Calculated properties

## HgBeTe2 (I-42d), positive charge carriers (holes)
HSE06+SOC results
Seebeck coefficient at 600 K (doping 1e+18 per cm³): 540 μV/K
Seebeck coefficient at 600 K (doping 1e+19 per cm³): 344 μV/K
Seebeck coefficient at 600 K (doping 1e+20 per cm³): 164 μV/K
Seebeck coefficient at 600 K (doping 1e+21 per cm³): 57 μV/K

## SrBiAsO6 (P312), +2.4% biaxial (0001) strain at constant perpendicular cell length
r2SCAN+D3(BJ) results
calculated band gap: 1.77 eV

## YPaC2 (R-3m)
HSE results
volume: 16.5 Å³/atom

## Zn2PdPt3Si4 (C2)
r²SCAN results
density of states within about 0.4 eV of the Fermi level: 0.268 states/eV per atom
highest zone-centre vibration of the computed cell: 419.6 cm⁻¹
energy of mixing from ZnPt2Si2 and ZnPd2Si2 in the C2/m structure: -4.080 meV/atom

## Ba2LaCo2TaO8 (P4/mmm), neutral O vacancy (next to 2 Co), 28-atom cell
r²SCAN results
density of states within about 0.4 eV of the Fermi level: 0.171 states/eV per atom
spin polarisation near the Fermi level: -62.19 %
net spin moment of the cell: 9.698 μB
largest spin moment on one atom: 2.373 μB

## Cs5Nb2S4Cl9 (Immm)
r2SCAN and r2SCAN+rVV10 results
highest polar longitudinal frequency: 592 cm-1

## monoclinic ZrO2, H–N defect pair (H_i–N_O)
r²SCAN results
transition level above valence band (+2/0): 0.93 eV
transition level above valence band (0/-2): 3.71 eV

## La2CuAl (Pmm2)
mBEEF results
formation energy: -0.27 eV/atom

## C26H18I2N2Pd (P-1)
r2SCAN+rVV10 results
distance to the next valence band: 0.02 eV

## SrPdTl2 (Cmcm)
r²SCAN results
interband ε2 (3 eV): 11
interband ε2 (5 eV): 3.6

## half-Heusler TiIrSb
r²SCAN results
remark: signs depend on the cell's orientation
Pockels coefficient (r41): -0.71 pm/V

## ScLa2Y (P4/mmm)
r²SCAN results
lowest optical phonon at the zone centre (negative if imaginary): -30.67 cm⁻¹

## MgGa2SiN4 (I-42m)
r²SCAN results
highest polar longitudinal frequency: 923 cm-1

## Cu2HgSiTeS3 (Cm), Cu-site Mg (Mg_Cu), Δμ at the growth limit of lowest defect ΔH_f
r2SCAN with HSE06 band edges results
formation energy with Fermi level at valence band top (charge +1): -0.03 eV
formation energy with Fermi level at valence band top (charge 0): 1.17 eV
formation energy with Fermi level at valence band top (charge -1): 2.53 eV

## Tl2LaHoS4 (P2/m)
r2SCAN+rVV10 results
distance to the next valence band: 0.61 eV

## Mg2PdBi2 (Ibam)
r²SCAN results
states at the Fermi level: 0.42 per eV per atom